According to r²SCAN, orthorhombic La$_4$In$_3$Sn in Pmm2 has a magnetisation of 0.071 T and a spin polarisation at Fermi level of 36 %. According to r²SCAN+rVV10, rhombohedral Rb$_4$ScNp$_3$S$_8$ in R-3m has a magnetisation of 0.32 T.